Simulation summary

1. AlSn4Sb5 (R3m): r²SCAN+rVV10 barycentre of the filled part of the Sb 5s band referenced to the valence band edge Ev -9.47 eV, electron occupation of the 5p subshell per antimony atom 3.4, barycentre of the filled part of the Sb 5p band referenced to the valence band edge Ev -2.85 eV
2. CsGeI2Br (Cm): r²SCAN+rVV10 barycentre of the filled part of the I 5p band referenced to the valence band edge Ev -2.67 eV, electron occupation of the 4p subshell per bromine atom 5.4, barycentre of the filled part of the Br 4p band referenced to the valence band edge Ev -3.27 eV
3. K2BaUSe4 (P2/m, monoclinic): r²SCAN+rVV10 barycentre of the filled part of the U 5f band referenced to the valence band edge Ev -0.84 eV, electron occupation of the 4p subshell per selenium atom 4.9, barycentre of the filled part of the Se 4p band referenced to the valence band edge Ev -2.14 eV
4. Na3Tl3PdBr8 (C2/m, monoclinic): r²SCAN+rVV10 barycentre of the filled part of the Br 4p band referenced to the valence band edge Ev -2.00 eV
5. Tl2ScSbTe4 (P2/m): r²SCAN+rVV10 barycentre of the filled part of the Sb 5s band referenced to the valence band edge Ev -9.27 eV, electron occupation of the 5p subshell per antimony atom 2.7, electron occupation of the 5s subshell per tellurium atom 1.8, barycentre of the filled part of the Te 5s band referenced to the valence band edge Ev -11.46 eV, electron occupation of the 5p subshell per tellurium atom 4.5, barycentre of the filled part of the Te 5p band referenced to the valence band edge Ev -2.87 eV
6. RbCeHgSe3 (Cmcm, orthorhombic): r²SCAN+rVV10 barycentre of the filled part of the Hg 5d band referenced to the valence band edge Ev -7.81 eV, electron occupation of the 4p subshell per selenium atom 4.8, barycentre of the filled part of the Se 4p band referenced to the valence band edge Ev -2.72 eV
7. Cs2TeS2 (Cmc21, orthorhombic): r²SCAN+rVV10 barycentre of the filled part of the S 3p band referenced to the valence band edge Ev -2.04 eV
8. Na2PuBr2Cl4 (C2/m, monoclinic): r²SCAN+U barycentre of the filled part of the Cl 3p band referenced to the valence band edge Ev -2.08 eV
9. Tl2Cu2TiTe4 (C222, orthorhombic): r²SCAN+rVV10 barycentre of the filled part of the Ti 3d band referenced to the valence band edge Ev -1.84 eV, electron occupation of the 5s subshell per tellurium atom 1.8, barycentre of the filled part of the Te 5s band referenced to the valence band edge Ev -11.13 eV, electron occupation of the 5p subshell per tellurium atom 4.5, barycentre of the filled part of the Te 5p band referenced to the valence band edge Ev -2.58 eV
10. Na2Rh2GeS6 (C2/m): DFT-r2SCAN barycentre of the filled part of the S 3p band referenced to the valence band edge Ev -2.75 eV
11. ordered BiSI0.5Cl0.5 (Pmm2, orthorhombic): r²SCAN+rVV10 barycentre of the filled part of the I 5p band referenced to the valence band edge Ev -1.48 eV, electron occupation of the 3p subshell per chlorine atom 5.5, barycentre of the filled part of the Cl 3p band referenced to the valence band edge Ev -2.57 eV